Task: estimate the DFT-PBE result for the Ag-Pd-Sn compound Ag$_2$PdSn [Pmm2, No. 25].
Answer: unit cell volume 145.7 Å³, number of formula units Z 2 and volume per atom 18.21 Å³